Simulation summary

Compound  Symmetry  Case  Method  Electron effective mass [m_e]
hexagonal silicon pyrophosphate  P6$_{3}$/m, #176  biaxial ε$_{∥}$ = +2%, (0001) plane  WC  0.67